Sc₄MgPd₅ (space group P4/mmm, tetragonal) by r²SCAN -> formation energy -0.88 eV/atom
Sr₂Ca(PO₄)₂ (space group R-3m, rhombohedral) by r²SCAN -> nearest neighbours (P–O) 1.52 Å, nearest neighbours (Sr–O) 2.36 Å, nearest neighbours (Ca–O) 2.50 Å
NaCd2InO4 (space group I-42m) by r²SCAN -> distance to the next valence band 0.00 eV
CaTiGe₂O₇ (space group C2, monoclinic) by r2SCAN shifted to the HSE06 gap -> refractive index at long wavelengths 1.89, electronic permittivity 3.57, refractive index at 589 nm 1.93, birefringence at long wavelengths 0.047, birefringence at 589 nm 0.050, Abbe number 32
Rb₈ZrMo₆O₂₄ (space group C2/m, monoclinic) by r²SCAN -> hole mass (at 11° from [10−1]) 42 m_e
1T-VS₂ (space group P-3m1, trigonal), under +2.25% shear between [11-20] and [0001] by HSE06+D3(BJ) -> lowest optical phonon at the zone centre (negative if imaginary) 205.1 cm⁻¹
Ni2Sc2O7 (space group Fd-3m) by r2SCAN+U -> volume 9.6 Å³/atom
La10GaSi5 (space group C2) by r²SCAN -> density 5.78 g/cm³
orthorhombic inverse perovskite Ca₃GeO (space group Pnma, orthorhombic), for T = 300 K by r²SCAN -> lattice thermal conductivity (a) 2.9 W/(m K), lattice thermal conductivity (b) 2.6 W/(m K), lattice thermal conductivity (c) 2.9 W/(m K)
Sr2GeTe2S2 (space group P21/m), at 300 K by r2SCAN+rVV10 -> frequency below which heat is carried in 100 nm grains (50%) 38 cm-1, frequency below which heat is carried in 100 nm grains (90%) 128 cm-1
Mn2IrCo2PdGa2 (space group P-4m2), at 8 GPa by GGA-PBEsol (remark: doubtful: two programs disagree under PBEsol) -> refractive index at 589 nm 3.556, extinction coefficient at 589 nm 2.989
TaB (space group Cmcm), +4.5% shear strain between [100] and [010] by rev-vdW-DF2 -> lowest optical phonon at the zone centre (negative if imaginary) 161.4 cm⁻¹
Fd-3m Ge(111) on P-31m Li2ZrF6(10-10) by r2SCAN+rVV10 -> work of separation 0.23 J/m², shortest distance across 2.85 Å, interface dipole 0.65 eV
K₂MnW₃O₁₂ (space group R-3m, rhombohedral) by r2SCAN+U -> formation energy -2.19 eV/atom
orthorhombic V₆Si₅(110) on a monoclinic MoO₂(10-1) substrate by r2SCAN+rVV10 -> work of separation 2.64 J/m², shortest distance across 1.84 Å, contact potential 0.19 eV
LuCu₆O₈ (space group Fm-3m, cubic) by SevenNet-l3i5 (machine-learned potential) -> shear modulus (Hill average) 34.43 GPa, Young's modulus (Hill average) 95.47 GPa, elastic constant C11 182.0 GPa, elastic constant C12 119.3 GPa, elastic constant C44 36.61 GPa, Poisson's ratio (Hill average) 0.387